1. Na2LiAgCl4 [Imma]: DFT (r2SCAN) computed band gap Eg 3.66 eV
2. ZrGa2 [P6/mmm], +4.5% shear strain between [0001] and [11-20]: SOGGA computed band gap Eg 0.00 eV